First-principles data

Zn8SnGe3O16 (Cm)
functional: DFT (r2SCAN)
conventional cell volume (56 atoms): 605.5 Å³

BaPb3O4 (#107)
functional: MACE-MPA-0 (machine-learned potential)
conventional cell volume (16 atoms): 377.5 Å³
volume per atom: 23.60 Å³

(PCl4)(SO3Cl) (R3)
functional: r2SCAN+D4
conventional cell volume (hexagonal axes, Z = 3): 719.1 Å³

SnGeSi4O12 (#5)
functional: rigid-ion Morse (force field)
conventional cell volume: 513.8 Å³
number of atoms in the cell: 36

BaCdO2 (#152)
functional: DFT (r2SCAN)
conventional cell volume (Z = 3): 235.2 Å³
volume per atom: 19.60 Å³

Mg3Al2N4 (#15)
functional: PET-OMat-S (machine-learned potential)
conventional cell volume (36 atoms): 398.3 Å³

VNi14Pt (P4/mmm)
functional: DFT (r2SCAN)
conventional cell volume (Z = 1): 175.7 Å³

U2RhHg2 (#139)
functional: DFT (r2SCAN)
conventional cell volume: 225.8 Å³
number of formula units Z: 2
volume per atom: 22.58 Å³

TiNb2N3 (#194)
functional: vdW-DF3-opt2
conventional cell volume: 123.0 Å³
number of atoms in the cell: 12
volume per atom: 10.25 Å³

cubic BaF2
functional: DFT (r2SCAN)
conventional cell volume (Z = 4): 237.7 Å³

MgCdGe2O6 (R3)
functional: DFT-LDA
conventional cell volume (hexagonal axes): 305.6 Å³
number of formula units Z: 3
volume per atom: 10.19 Å³

ZnPt2In (Pmm2)
functional: DFT (PBEsol)
conventional cell volume (4 atoms): 63.17 Å³